DFT results

Formula  Space group  System  Method  Remark  Formation energy [eV]
C40 CrSi2  P6222  neutral Cr vacancy, Cr-rich  DFT (r2SCAN)  -  2.84
L12 NiPt$_{3}$  No. 221  point defect $\mathrm{V_{Ni}}^{×}$, Ni-rich chemical potentials  DFT (r2SCAN)  -  0.79
MgZr$_{6}$Bi$_{2}$  No. 157  point defect $\mathrm{Mg_{i}}^{×}$, 27-atom supercell, referenced to the pure elements  TM  doubtful: it includes the strain energy of another functional's geometry  2.80
La$_{2}$Rh$_{4}$CuSn$_{3}$  No. 115  point defect $\mathrm{Sn_{i}}^{×}$, 30-atom supercell, referenced to the pure elements  BEEF-vdW  doubtful: it includes the strain energy of another functional's geometry  0.75
hexagonal manganese monotelluride  -  point defect $\mathrm{V_{Mn}}^{×}$, Mn-rich chemical potentials  r²SCAN+rVV10  -  0.86
ordered Cs$_{0.5}$K$_{1.5}$AuSb  No. 6  point defect $\mathrm{K_{i}}^{×}$, 32-atom supercell, referenced to the pure elements  hybrid DFT (HSE06)  doubtful: it includes the strain energy of another functional's geometry  1.55
TaCo$_{2}$Ni  No. 123  point defect $\mathrm{V_{Ni}}^{×}$, 32-atom supercell, referenced to the pure elements  PET-OMat-S (machine-learned potential)  -  2.24
Hf4TaIr2Cu3Al2Sn3  C2  neutral Cu vacancy, Cu-rich  DFT (r2SCAN)  -  1.90
Ti$_{3}$TaC$_{4}$  No. 65  point defect $\mathrm{V_{C}}^{×}$, 4i site at (0, 0.25, 0), C-rich conditions  DFT (r2SCAN)  -  0.66
Ta2W2S7Te  P3m1  neutral Te-on-S antisite (site 3 of 7), 36-atom cell, from the pure elements  rVV10  -  1.34
TaW$_{3}$S$_{4}$Se$_{4}$  No. 44  point defect $\mathrm{Se_{S}}^{×}$ (next to 1 Ta and 2 W), 24-atom supercell, referenced to the pure elements  PET-OMat-S (machine-learned potential)  doubtful: it includes the strain energy of another functional's geometry  0.49
Zr$_{4}$C$_{2}$BiP  No. 187  point defect $\mathrm{V_{Bi}}^{×}$, Bi-rich chemical potentials  DFT (r2SCAN)  -  0.87
Zr$_{3}$W$_{3}$N$_{4}$  No. 5  point defect $\mathrm{V_{W}}^{×}$ (site 1 of 2), 30-atom supercell, referenced to the pure elements  DFT (PBEsol)  -  0.90
ordered Cd$_{0.25}$Hg$_{0.25}$Zn$_{0.5}$Se  No. 25  point defect $\mathrm{V_{Zn}}^{×}$, 32-atom supercell, referenced to the pure elements  r²SCAN+SOC  doubtful: it includes the strain energy of another functional's geometry  3.44
V2W2S5Te3  P3m1  neutral Cu interstitial defect, 36-atom cell, from the pure elements  DFT-LDA  doubtful: it includes the strain energy of another functional's geometry  -0.94
Sc2(CN2)3  R-3c  neutral C vacancy, C-rich  DFT (r2SCAN)  -  3.30
Pd$_{5}$Bi$_{2}$  No. 2  point defect $\mathrm{V_{Pd}}^{×}$ (site 3 of 4), 28-atom host supercell, Bi-rich regime  DFT (r2SCAN)  -  0.05
6R-tantalum(IV) selenide  -  point defect $\mathrm{V_{Ta}}^{×}$, Wyckoff 3a, (x, y, z) = (0, 0, 0), Ta-rich chemical potentials  r²SCAN+rVV10  -  3.04
Mn$_{2}$ScO$_{4}$  No. 74  point defect $\mathrm{V_{O}}^{×}$, O-rich chemical potentials  DFT (r2SCAN)  -  4.29
Mg2Au3Ag4  C2/m  neutral Ag vacancy (next to 4 Ag, 4 Au and 4 Mg), 36-atom cell, from the pure elements  hybrid DFT (HSE06)  doubtful: it includes the strain energy of another functional's geometry  0.84
CaHo$_{2}$ZrN$_{4}$  No. 42  point defect $\mathrm{V_{N}}^{×}$, N-rich chemical potentials  DFT (r2SCAN)  -  3.46
Ta$_{4}$CuTe$_{4}$Se$_{4}$  No. 216  point defect $\mathrm{V_{Se}}^{×}$, 52-atom supercell, referenced to the pure elements  DFT (r2SCAN)  -  3.63
Ca3PtZn8  R-3m  neutral Ca vacancy (16-fold site), 48-atom cell, from the pure elements  hybrid DFT (HSE06)  doubtful: it includes the strain energy of another functional's geometry  1.62
YHSe$_{2}$  -  point defect $\mathrm{V_{Se}}^{×}$ (4-fold site) in a sheet, 32-atom supercell, referenced to the pure elements  r²SCAN+D3(BJ)-ATM  -  4.86